First-principles data

r²SCAN+rVV10 predicts that Y6MgSe8 (Fm-3m) has a states at the Fermi level per eV per atom of its element (Y 4d) of 0.48 and a states at the Fermi level per eV per atom of its element (Se 4p) of 0.046.